First-principles data

- fcc cobalt, uniaxially strained by -2% along [001]: MGGAC calculated electronic band gap 0.00 eV [experiment: unstrained Co (A1, Fm-3m): band gap = 0 eV (metallic, no gap)]
- Ta4N2PAs [P-6m2]: DFT-PBEsol average volume per atom 13.4 Å3/atom
- Pm3̄m TmTl(111)/R3m InSe(0001) stack: r²SCAN+rVV10 shortest interatomic distance across the interface 2.69 Å, interface dipole -2.04 eV
- SrAu3Al2 [Pnma], (001) surface, ending in Au over Au and 2 Al: DFT-r2SCAN surface energy 1.05 J m-2
- TiNb5 [Cmmm]: DFT-r2SCAN average volume per atom 17.9 Å3/atom
- orthorhombic Sr₂RuRhFe₂Si₄ [C222]: r²SCAN+rVV10 average volume per atom 17.3 Å3/atom
- triclinic MgMn₅Ti(PO₄)₆ [P1]: r²SCAN+U per-atom electron population of the occupied Mn(3d) states 5.0, occupied Mn 3d band centre relative to the VBM -3.14 eV, per-atom electron population of the occupied Ti(3d) states 1.9, occupied Ti 3d band centre relative to the VBM -5.11 eV, per-atom electron population of the occupied P(3p) states 1.0, occupied P 3p band centre relative to the VBM -6.21 eV
- orthorhombic chromium arsenide (CrAs) [Pnma]: r²SCAN, Reuss's bound at 300 K B0 98 GPa